DFT results

TbScO3 (space group Pnma) was studied in vdW-DF2, where its volume of the conventional unit cell (Z = 4) equals 262.6 Å³ and its volume per atom equals 13.13 Å³.

Li4MnTe3 (space group P-3m1) was studied in HSE06+D3, where its unit cell volume equals 365.0 Å³ and its number of formula units Z equals 2.

Within EAM (force field), orthorhombic PtTi (space group Cmcm) is found to have a unit cell volume (8 atoms) of 132.2 Å³ and a volume per atom of 16.52 Å³.

Within PBEsol, hexagonal beryllium sulfide (BeS) (space group P6₃/mmc) is found to have a volume of the unit cell (Z = 2) of 48.19 Å³.

Sn2GaO (space group R3m) was studied in HSE06, where its conventional cell volume (hexagonal axes, 12 atoms) equals 260.5 Å³.

Within vdW-DF-cx, rhombohedral MgSb₂Te₄ (space group R-3m) is found to have a unit cell volume (hexagonal axes) of 652.3 Å³ and a number of atoms in the cell of 21.

tetragonal CsF₄Mn (space group P4/n) was studied in r2SCAN+rVV10, where its unit cell volume equals 391.0 Å³ and its number of formula units Z equals 4.

tetragonal Al₂AsN (space group P-4m2) was studied in PBE, where its unit-cell volume (Z = 1) equals 63.83 Å³.

Within r2SCAN+rVV10, rhombohedral indium selenide bromide (InSeBr) (space group R3m) is found to have a unit cell volume (hexagonal axes) of 255.3 Å³ and a number of formula units Z of 3.

tetragonal AlRh₂Sc₃ (space group P4/mmm) was studied in PET-OMAD-S (machine-learned potential), where its cell volume V equals 102.2 Å³ and its number of atoms in the cell equals 6.

Within r²SCAN, tetragonal CoTa₅W₄ (space group P4/mmm) is found to have a volume of the unit cell (Z = 1) of 162.9 Å³.

orthorhombic B₃N₂P (space group Imm2) was studied in SOGGA11, where its unit cell volume (12 atoms) equals 90.33 Å³.

Within r2SCAN+rVV10, rhombohedral As₂CdCs₂Rb₂ (space group R-3m) is found to have a conventional cell volume (hexagonal axes, 21 atoms) of 936.6 Å³.

monoclinic Au₃PdSn₄ (space group P2/m) was studied in PBE, where its conventional cell volume (8 atoms) equals 183.8 Å³.

rhombohedral Bi₃In₃Se₈ (space group R-3m) was studied in r2SCAN+rVV10, where its cell volume V (hexagonal axes) equals 1257 Å³ and its number of formula units Z equals 3.

Within PBE, tetragonal Co₂HfSi₂ (space group I4/mmm) is found to have a volume of the unit cell (10 atoms) of 134.5 Å³.

rhombohedral GaIn₂O₆Sc (space group R3) was studied in MACE-MPA-0 (machine-learned potential), where its unit-cell volume (hexagonal axes) equals 362.5 Å³, its number of atoms in the cell equals 30 and its volume per atom equals 12.08 Å³.

Within revTPSS, rock-salt VO (space group Fm-3m) is found to have a unit cell volume (Z = 4) of 74.96 Å³.

L12 MnNi3 (space group Pm-3m) was studied in PBE, where its volume of the unit cell equals 45.40 Å³ and its number of formula units Z equals 1.

hexagonal AlFe₃Te₂ (space group P6₃/mmc) was studied in r²SCAN, where its conventional cell volume equals 248.2 Å³ and its number of atoms in the cell equals 12.

Fe3AuN (space group Pm-3m) was studied in r²SCAN, where its unit cell volume (5 atoms) equals 58.45 Å³.

AlB7N8 (space group Fmm2) was studied in r2SCAN+D3(BJ), where its unit cell volume (64 atoms) equals 598.3 Å³.

Within WC, Ti2AlC MAX phase (space group P63/mmc) is found to have a cell volume of 109.5 Å³, a number of atoms in the cell of 8 and a volume per atom of 13.69 Å³.

monoclinic AgAl₄Cu₃Mg₄ (space group P2/m) was studied in PBEsol, where its conventional cell volume (12 atoms) equals 193.2 Å³ and its volume per atom equals 16.10 Å³.